hexagonal Sc2InBi3 (P-6m2, #187) by GGA-PBE → unit cell volume 178.4 Å³, number of atoms in the cell 6